CsCuO (space group Cmcm) (temperature: 900, bands: hse06, carriers: electrons, doping: 19) was studied in strained cells' stresses (r²SCAN+U), where its longitudinal elastic constant supplied to AMSET equals 33 GPa.

Within r2SCAN, ε-TiH2 is found to have a nearest-neighbour Ti–H distance of 1.91 Å.

Within r2SCAN, Gd3Mg3PtGe2 (space group P-62m) is found to have a N(E_F) including spin-orbit coupling of 0.41 per eV per atom.

Within r2SCAN, Sr3Ag3Ga8 (space group Immm) is found to have an ε″ (interband, 0.5 eV) of 36, an ε″ (interband, 0.75 eV) of 27, an ε″ (interband, 1 eV) of 30, an ε″ (interband, 1.25 eV) of 26, an ε″ (interband, 1.5 eV) of 34 and an ε″ (interband, 2 eV) of 24.